Calculated properties

formula	space group	method	result
Sr2TiSnO6	P4/mmm	GGA-PBEsol	conventional cell volume 126.4 Å³; number of atoms in the cell 10
WOF4 (tungsten(VI) oxytetrafluoride)	I4	r2SCAN+rVV10	conventional cell volume 157.8 Å³; number of formula units Z 2; volume per atom 13.15 Å³
Pt5GaSb	P4/mmm	r²SCAN	conventional cell volume (Z = 1) 117.5 Å³
Ti2Nb4Ge3C3	C2/c	r²SCAN	conventional cell volume (Z = 4) 670.6 Å³
LaIn3	Pm-3m	GGA-PBEsol	conventional cell volume (Z = 1) 104.5 Å³; volume per atom 26.12 Å³
Na3TaF8 (sodium octafluorotantalate)	C2/c	r²SCAN	conventional cell volume (48 atoms) 584.6 Å³; volume per atom 12.18 Å³
face-centered cubic gold	-	GGA-PBE	conventional cell volume (4 atoms) 71.77 Å³; volume per atom 17.94 Å³
BaAu2SnO2Se2	C2	GGA-PBEsol	conventional cell volume 402.2 Å³; number of atoms in the cell 16; volume per atom 25.14 Å³
Nb2MoCN2	Amm2	r²SCAN	conventional cell volume 129.2 Å³; number of formula units Z 2
wurtzite-derived Mg2SbN3	-	PET-OMat-S+D3(BJ) (machine-learned potential)	conventional cell volume 324.4 Å³; number of formula units Z 4
Fe8Ti3O18	C2/m	r2SCAN+U	conventional cell volume 718.6 Å³; number of formula units Z 2; volume per atom 12.39 Å³
AlGa3P4	P-43m	GGA-PBEsol	conventional cell volume (8 atoms) 161.5 Å³; volume per atom 20.19 Å³